Computed values

Sr6As3O2 (I4/mmm, tetragonal) | r2SCAN+rVV10 | L*: 47 | a*: 0.00 | b* (CIELAB color): -10 | CIELAB chroma C*: 10
AgAl5Ti2 (Amm2, orthorhombic) | LAK | electronic DOS in a window of about ±0.4 eV centered on the Fermi energy: 0.416 states/eV per atom | spin polarisation in the vicinity of the Fermi level: -0.12 % | largest on-site spin moment: 0.358 μ_B
BiCr3Zr2 (P2_1/m, monoclinic), double counting: fixed, bands: pbesol, kelvin: 600 | PBEsol+DMFT at 600 K with a fixed double counting | magnetic-ion contribution to the states at the poorer edge of the DMFT gap (0 if there is no gap or a wide band sets it): 0.00 %
Ti2IrPdCu2Al2 (P-4m2), Au substituting for Pd, 1 in 4 | SG4 | electronic DOS in a window of about ±0.4 eV centered on the Fermi energy: 0.519 states/eV per atom